monoclinic SrYb₂(PO₄)₂·2H₂O in #12 by r2SCAN -> zz component of the Sr electric-field-gradient tensor in its principal axis system -8.28 ×10²¹ V/m², strontium electric field gradient (EFG) asymmetry parameter 0.47, modulus of the strontium nuclear quadrupole coupling e²Qq/h 61.0 MHz, max. NQR freq. (Sr) 9.99 MHz, zz component of the P electric-field-gradient tensor in its principal axis system 1.83 ×10²¹ V/m², phosphorus electric field gradient (EFG) asymmetry parameter 0.05
cubic ScPt₂Sn(100) in #225, a half-occupied layer of Pt termination above ScSn by r2SCAN -> E_surf 1.3 J m⁻²
PbTi(PO4)2 in C2/c, holes by r²SCAN with spin–orbit coupling -> Seebeck coefficient at 600 K and a carrier concentration of 1e+18 cm⁻³ 763 μV/K, Seebeck coefficient at 600 K and a carrier concentration of 1e+19 cm⁻³ 565 μV/K, Seebeck coefficient at 600 K and a carrier concentration of 1e+20 cm⁻³ 366 μV/K, Seebeck coefficient at 600 K and a carrier concentration of 1e+21 cm⁻³ 170 μV/K
trigonal Hf₂Ti₃N₄ in #164 by HSE06 -> calculated band gap Eg 0.0 eV
triclinic C₁₂H₁₂O₃ in #2 by r²SCAN+rVV10 -> formation energy relative to the convex hull 193 meV atom⁻¹, E_coh per atom 5.02 eV per atom, ρ 1.44 g cm⁻³
YCuAl2 in R-3m by r2SCAN -> bulk modulus B 95 GPa
monoclinic P₂Se₃ in #14 by r²SCAN+rVV10 -> per-atom electron population of the occupied P(3p) states 3.0, per-atom electron population of the occupied Se(4p) states 4.2, occupied Se 4p band center relative to the valence band maximum -2.72 eV
cubic Sn₆SiO₈ in #216 by MACE-MPA-0 (machine-learned potential) -> bulk modulus B 25 GPa